compound	symmetry	case	theory	E_form [eV/atom]
monoclinic SrCaFeOsO6	P21, monoclinic	-	r²SCAN	-2.2
YCdSn2	P4/mmm	-	GGA-PBE	-0.5
tetragonal ZrSiTe	P4/nmm, tetragonal	-	r²SCAN+rVV10	-0.9
PtIrTe3	R-3m	-	r²SCAN+rVV10	-0.3
Rb4Sb2O5	P21/m	-	r²SCAN+rVV10	-1.7
tetragonal Hf2TaGe2	P4/mbm, tetragonal	-	r²SCAN	-0.7
L12 Pd3Sn	-	-	GGA-PBEsol	-0.5
monoclinic TlAg3O3	P21/c, monoclinic	-	r²SCAN	-0.3
TiFeAs	P4/nmm	no spin	r²SCAN+rVV10	-0.6
monoclinic Pt5P2	C2/c, monoclinic	-	GGA-PBE	-0.3
orthorhombic ScCrFeB6	Imm2, orthorhombic	-	GGA-PBE	-0.5
orthorhombic BiInS3	Pnma, orthorhombic	-	GGA-PBE	-0.5
rhombohedral Sr2Ag2Te	R-3m, rhombohedral	-	r²SCAN+rVV10	-0.9
cristobalite-type BPO4	I-4	-	r²SCAN	-2.5
rhombohedral RbCeTe2	R-3m, rhombohedral	-	r²SCAN	-1.7
trigonal Eu5O5Br3	P3m1, trigonal	-	GGA-PBE	-2.7